Simulation summary

FrOCN (#46) was studied in r2SCAN, where its G equals 6.7 GPa, its Young's modulus (Y) equals 17.9 GPa, its transverse contraction ratio equals 0.33, its mass per unit volume equals 4.84 g/cm3, its bulk modulus of elasticity equals 17.9 GPa and its universal anisotropy equals 0.13.
tetragonal Al₂S₃ was studied in r2SCAN, where its G equals 45 GPa and its Young's modulus (Y) equals 113 GPa.
Within r2SCAN, ErMo₁₅C₈ (#8) is found to have a G of 146 GPa and a Young's modulus (Y) of 374 GPa.
Within r2SCAN, BiPtAlO₆ (#163) is found to have a G of 98.4 GPa, a Young's modulus (Y) of 245 GPa, a transverse contraction ratio of 0.24, a mass per unit volume of 8.77 g/cm3, a bulk modulus of elasticity of 155 GPa and a universal anisotropy of 0.45.
Within r2SCAN, LaFe₄Si (#65) is found to have a G of 62.2 GPa, a Young's modulus (Y) of 157 GPa, a transverse contraction ratio of 0.26, a mass per unit volume of 6.95 g/cm3, a bulk modulus of elasticity of 109 GPa and a universal anisotropy of 0.24.
AlSb₃ (#186) was studied in r2SCAN+rVV10, where its G equals 13 GPa and its Young's modulus (Y) equals 30 GPa.
Within r2SCAN+U, K₄Cu₃O₂(BO₃) (#59) is found to have a G of 13 GPa and a Young's modulus (Y) of 33 GPa.
Within r2SCAN+rVV10, In2BiSb (I-42d) is found to have a G of 19 GPa and a Young's modulus (Y) of 51 GPa.